Computed values

According to r2SCAN+rVV10, non-crystalline 37Al2O3·63TiO2 (remark: a learned potential made the glass) has a Cahill-Pohl minimum thermal conductivity at 300 K of 1.3 W/(m K), a Cahill-Pohl minimum thermal conductivity at high temperature of 1.7 W/(m K), a longitudinal speed of sound of 7.38 km/s and a transverse speed of sound of 3.89 km/s.
According to PBEsol+DMFT, Co2Ni3Pt3Al4 in Pm (at 5 GPa) has a largest lasting moment of a d shell in the paramagnet of 0.620 μB, a largest instantaneous moment of a d shell of 1.541 μB and a mass enhancement of the quasiparticles of 1.662.
According to r2SCAN+rVV10, RbAuBr4 in P2_1/c (at 300 K) has a frequency below which heat is carried (50%) of 19 cm-1 and a frequency below which heat is carried (90%) of 49 cm-1.
According to r2SCAN+U, Sr2ScCrO6 in C2/m has a site moments (Cr) of 0.96 μB.
According to HSE06 with spin–orbit coupling, hole carriers in WMo3Te2Se6 in P3m1 has a Seebeck coefficient at 900 K (doping 1e+19 per cm³) of 427 μV/K, a Seebeck coefficient at 900 K (doping 1e+20 per cm³) of 269 μV/K and a Seebeck coefficient at 900 K (doping 1e+21 per cm³) of 89 μV/K.
According to r2SCAN with spin–orbit coupling, electrons in Mg2CdTeSe2 in Cmc21 has a highest power factor over relaxation time (300 K) of 1.8 ×10¹⁰ W/(m K² s), a highest power factor over relaxation time (600 K) of 4.8 ×10¹⁰ W/(m K² s) and a highest power factor over relaxation time (900 K) of 8.5 ×10¹⁰ W/(m K² s).
At the r2SCAN level, Ti6Mn5Au in Immm shows a plasma frequency of 4.58 eV, a rms Fermi velocity of 3.68 ×10⁵ m/s, a resistivity times mean free path of 10.2 ×10⁻¹⁶ Ω m², a lowest plasma frequency of 4.34 eV, a highest plasma frequency of 5.02 eV and a resistivity times mean free path along best axis of 8.56 ×10⁻¹⁶ Ω m².
According to r2SCAN, Zn3Al2O6 in R3m has a shear modulus of 58 GPa and a Young's modulus of 157 GPa.
At the r2SCAN level, L12 PdCu3 in Pm-3m shows a shear modulus of 52.2 GPa, a Young's modulus of 142 GPa, a Poisson ratio of 0.36, a density of 9.96 g/cm³, a hydrostatic bulk modulus of 169 GPa and a universal anisotropy index of 1.4.
At the r2SCAN+rVV10 level, LaTeS in P4/nmm shows a states at Fermi level with spin-orbit coupling of 0.23 per eV per atom.
According to HSE06, BiP in C2/m (at 0.5 GPa) (remark: doubtful) has a mean Fermi velocity of 14.28 10⁵ m/s.
At the HSE06 level, the (210) face of KCrV2O7 in P2/c (outermost layer O, subsurface O and O, from the bulk band edges) shows a surface electron affinity of 4.76 eV.
At the r2SCAN+rVV10 level, the 121Sb Mössbauer resonance in SbXe2F9 in Cc shows an isomer shift against InSb (Sb) of 9.94 mm/s, a quadrupole coupling (Sb) of 0.77 mm/s, a field gradient Vzz (Sb) of -1.75 ×10²¹ V/m² and a field gradient's asymmetry (Sb) of 0.73.
At the HSE06 level, Y2Ag2Cd3 in C2/m (on the lattice of Y2Ag2Al3) shows a density of states within about 0.2 eV of the Fermi level of 0.567 states/eV per atom.
According to PBEsol, Mn5Ga2Ge in I-4m2 (+2% biaxial strain in the (001) plane, other dimensions held) (remark: not the ground state) has a density of states within about 0.4 eV of the Fermi level of 1.011 states/eV per atom, a largest spin moment on one atom of 2.717 μB, an energy relative to the unstrained cell of 8.377 meV/atom and a mean in-plane stress, positive in tension of 5.319 GPa.
At the HSE06 level, Mn3PaO6 in P1 shows a calculated least direct gap of 3.53 eV, a density of 6.61 g/cm³ and an energy above competing phases of 89 meV/atom.
At the HSE06 level, TiAg in Pmma (+2.4% biaxial strain in the (010) plane) shows a calculated band gap of 0.00 eV.
According to HSE06, MnNi2CuN in P4/mmm (remark: not the ground state) has an energy of formation of -0.20 eV per atom.
According to HSE06, a Ti self-interstitial in BaTi4O9 in Pmmn (remark: further charges may be stable) has a zero phonon line (hole capture at charge +3) of 3.35 eV, a relaxation energy (hole capture at charge +3) of 1.01 eV, a mean phonon energy (hole capture at charge +3) of 78 meV, a lower bound on the Huang Rhys factor (hole capture at charge +3) of 12.9, a classical barrier to nonradiative capture (hole capture at charge +3) of 1.35 eV and an emission peak if radiative (hole capture at charge +3) of 2.34 eV.
At the r2SCAN with spin–orbit coupling level, hole carriers in valentinite (Sb2O3) shows a Seebeck coefficient at 600 K (doping 1e+18 per cm³) of 625 μV/K, a Seebeck coefficient at 600 K (doping 1e+19 per cm³) of 428 μV/K, a Seebeck coefficient at 600 K (doping 1e+20 per cm³) of 241 μV/K and a Seebeck coefficient at 600 K (doping 1e+21 per cm³) of 108 μV/K.
At the r2SCAN+rVV10 level, La2Y2S3 in C2/m shows a shear modulus of 38.4 GPa, a Young's modulus of 97.8 GPa, a Poisson ratio of 0.27, a density of 5.06 g/cm³, a hydrostatic bulk modulus of 70.9 GPa and a universal anisotropy index of 0.92.
At the PBEsol level, Na2SnGeI6 in R3 (remark: doubtful) shows a mean electron mass of 0.43 electron masses.
At the r2SCAN+rVV10 with HSE06 band edges level, a N atom occupying a Se lattice site in CsAs2Se3 in Pnma (site 8d at 0.12 0.51 0.34, in the growth that favours it most) shows a formation energy with Fermi level in mid gap of 2.29 eV.
According to HSE06, BiRhSe in P2_13 has a calculated band gap of 0.70 eV.